Formula & Symmetry & Method & Result \\
\hline
SrRuTeO6 & P312 & r2SCAN and HSE06 & largest longitudinal e 0.12 C/m²; largest longitudinal d 1.3 pC/N; largest shear d 2.7 pC/N; size of hydrostatic d 0.0 pC/N; largest longitudinal g 12.3 mV m/N; largest thickness coupling k2 0.1 % \\
Li4Ga3Si3O12Br & P-43n & r2SCAN & largest longitudinal e 0.20 C/m²; largest longitudinal d 2.5 pC/N; largest shear d 4.3 pC/N; size of hydrostatic d 0.0 pC/N; largest longitudinal g 51.3 mV m/N; largest thickness coupling k2 0.7 % \\
Cs2S5 (dicesium pentasulfide) & No. 19 & r2SCAN+rVV10 and r2SCAN & largest longitudinal e 0.01 C/m²; size of hydrostatic d 0.0 pC/N; largest thickness coupling k2 0.0 %; largest shear thickness coupling k2 0.4 %; largest clamped film e31f 0.09 C/m²; largest harvesting figure 0.13 GPa \\
rhombohedral cesium germanium bromide & - & r2SCAN+rVV10 and r2SCAN & largest longitudinal e 0.68 C/m²; largest longitudinal d 28.7 pC/N; largest shear d 27.8 pC/N; size of hydrostatic d 35.2 pC/N; largest longitudinal g 224 mV m/N; largest thickness coupling k2 16.2 % \\
ZnTiNb2O8 & No. 3 & r2SCAN & largest longitudinal e 4.20 C/m²; size of hydrostatic d 1.2 pC/N; largest longitudinal g 30.5 mV m/N; largest clamped film e31f 6.00 C/m² \\
Ni2FeTaO6 & R3 & r2SCAN+U and HSE06 & largest longitudinal e 1.74 C/m²; largest longitudinal d 9.9 pC/N; largest shear d 20.3 pC/N; size of hydrostatic d 2.7 pC/N; largest longitudinal g 52.1 mV m/N; largest thickness coupling k2 5.6 % \\
ZnSnSbP & No. 9 & r2SCAN+rVV10 and r2SCAN & largest longitudinal e 0.16 C/m²; largest longitudinal d 1.5 pC/N; largest shear d 2.0 pC/N; size of hydrostatic d 1.0 pC/N; largest longitudinal g 9.8 mV m/N; largest thickness coupling k2 0.1 % \\
MgAlON & No. 29 & r2SCAN & largest longitudinal e 1.59 C/m²; largest longitudinal d 8.9 pC/N; largest shear d 11.2 pC/N; size of hydrostatic d 1.0 pC/N; largest longitudinal g 99.5 mV m/N; largest thickness coupling k2 12.0 % \\